Simulation summary

orthorhombic MgSiN2 (Pna21) by DFT-r2SCAN -> ΔHf -1.4 eV atom⁻¹
Ta3TiC4 (Pm-3m, No. 221) by DFT-PBEsol -> ΔHf -0.8 eV atom⁻¹
NaLiZnCl4 (Pc, No. 7) by DFT-r2SCAN -> ΔHf -1.8 eV atom⁻¹
Sr2OF2 (Pnma, No. 62) by r²SCAN+rVV10 -> ΔHf -3.7 eV atom⁻¹
AgAuS (C2/m, No. 12) by r²SCAN+rVV10 -> ΔHf -0.1 eV atom⁻¹
CsRbAu2 (Amm2, No. 38) by DFT-PBE -> ΔHf -0.3 eV atom⁻¹
LaIr2B2 (Fddd, No. 70) by DFT-r2SCAN -> ΔHf -0.8 eV atom⁻¹
LaTiO3F (Cmc21, No. 36) by DFT-r2SCAN -> ΔHf -3.7 eV atom⁻¹
Hf5Pt3C (P63/mcm, No. 193) by DFT-r2SCAN -> ΔHf -1.0 eV atom⁻¹
Rb3Cr(O2)4 (I-42m, No. 121) by DFT-r2SCAN -> ΔHf -1.3 eV atom⁻¹
Sm2ReMnB4 (P21/m) by DFT-r2SCAN -> ΔHf -0.4 eV atom⁻¹
Rb2HfO3 (Pnma) by DFT-HSE06 -> ΔHf -2.5 eV atom⁻¹
Cs2SnI6 double perovskite by PBEsol+D3(BJ) -> ΔHf -1.6 eV atom⁻¹
D022 TiAl3 (I4/mmm) by revPBE (remark: doubtful: it includes the strain energy of another functional's geometry) -> ΔHf -0.4 eV atom⁻¹ [experimental value: formation enthalpy -146.4 kJ/mol (DO22, 298 K)]
Tl2TeO3 (Pmn21, No. 31) by DFT-r2SCAN -> ΔHf -0.9 eV atom⁻¹
Na2PtHgBi2 (I-42d, No. 122) by DFT-r2SCAN -> ΔHf -0.3 eV atom⁻¹